DFT results

formula  symmetry  method  result
TlYTe2  R3m  LDA  volume of the conventional unit cell (hexagonal axes) 388.4 Å³; number of atoms in the cell 12
ordered CsI0.5Cl0.5  R-3m, rhombohedral  r²SCAN+rVV10  volume of the conventional unit cell (hexagonal axes) 981.1 Å³; number of atoms in the cell 24
Be4N2HF  I-42m, tetragonal  r²SCAN+rVV10  cell volume V (16 atoms) 121.1 Å³
CuPtTi4  Cmmm, orthorhombic  BEEF-vdW  cell volume (Z = 2) 190.9 Å³